Calculations on LaCo (space group R-3m) with PBEsol+DMFT yield an electronic heat capacity coefficient γ of 7.976 mJ/(mol K²).
Calculations on Hf3Ti3CoSeS (space group P-6) (biaxial ε∥ = -1.6%, (0001) plane) with PBEsol+DMFT yield an electronic heat capacity coefficient γ of 15.687 mJ/(mol K²).
With PBEsol+DMFT, we obtain for Pd3Cd2 (space group I4/mmm) an electronic heat capacity coefficient γ of 3.000 mJ/(mol K²).
With PBEsol+DMFT, we obtain for Hf5Mn4Co (space group P4/mmm) an electronic heat capacity coefficient γ of 37.38 mJ/(mol K²).
Calculations on LuNiGa5 (space group P4/mmm) with PBEsol+DMFT yield an electronic heat capacity coefficient γ of 5.838 mJ/(mol K²).
With PBEsol+DMFT, we obtain for HfZrCr3Mo (space group R3m) an electronic heat capacity coefficient γ of 10.122 mJ/(mol K²).
With PBEsol+DMFT, we obtain for Fe2Sb3 (space group R-3c) (+1.5% biaxial strain in (0001), no Poisson relaxation) an electronic heat capacity coefficient γ of 18.220 mJ/(mol K²).
With PBEsol+DMFT, we obtain for LaCoSi (space group P4/nmm) (lattice fixed to that of YCoSi) an electronic heat capacity coefficient γ of 7.554 mJ/(mol K²).
With PBEsol+DMFT, we obtain for Y2Rh2In (space group Immm) an electronic heat capacity coefficient γ of 7.705 mJ/(mol K²).
With PBEsol+DMFT, we obtain for Mn5B2Si (space group I4/mcm) an electronic heat capacity coefficient γ of 63.088 mJ/(mol K²).
With PBEsol+DMFT, we obtain for Ti4GaAlN2 (space group P-6m2) an electronic heat capacity coefficient γ of 10.088 mJ/(mol K²).
With PBEsol+DMFT, we obtain for A15 trivanadium silicide (V3Si) (-0.8% axial strain in the [111] direction) an electronic heat capacity coefficient γ of 24.284 mJ/(mol K²). Measurements on unstrained V3Si (A15, Pm-3n) find a Sommerfeld coefficient of 52.8 mJ/(mol K²).
With PBEsol+DMFT, we obtain for V11Co (space group Immm) (-2.4% axial strain in the [001] direction) an electronic heat capacity coefficient γ of 39.66 mJ/(mol K²).
With PBEsol+DMFT, we obtain for Ti4Pd (space group I4/mmm) an electronic heat capacity coefficient γ of 21.215 mJ/(mol K²).
Calculations on NaRhCl6 (space group R-3) with PBEsol+DMFT yield an electronic heat capacity coefficient γ of 20.584 mJ/(mol K²).
Calculations on CoPdNi (space group C2/m) with PBEsol+DMFT yield an electronic heat capacity coefficient γ of 87.78 mJ/(mol K²).
Calculations on ordered Zr1.5Ti0.5InC (space group P3m1) with PBEsol+DMFT yield an electronic heat capacity coefficient γ of 2.692 mJ/(mol K²).
Calculations on NbAg3 (space group P4/nmm) with PBEsol+DMFT yield an electronic heat capacity coefficient γ of 5.424 mJ/(mol K²).
Calculations on CrB4 (chromium tetraboride) (space group Immm) with PBEsol+DMFT yield an electronic heat capacity coefficient γ of 1.295 mJ/(mol K²).
Calculations on BaCoNiAs2 (space group I-4m2) with PBEsol+DMFT yield an electronic heat capacity coefficient γ of 15.515 mJ/(mol K²).
Calculations on ZrTiC (space group C2/m) with PBEsol+DMFT yield an electronic heat capacity coefficient γ of 5.028 mJ/(mol K²).
With PBEsol+DMFT, we obtain for Hf4MnFeIr2 (space group P4/nmm) (2 + 2 superlattice) an electronic heat capacity coefficient γ of 24.888 mJ/(mol K²).
Calculations on GdNi2B2C (gadolinium nickel borocarbide) (space group I4/mmm) with PBEsol+DMFT yield an electronic heat capacity coefficient γ of 6.006 mJ/(mol K²).
With PBEsol+DMFT, we obtain for BaCo2P4 (space group I4/mmm) an electronic heat capacity coefficient γ of 14.784 mJ/(mol K²).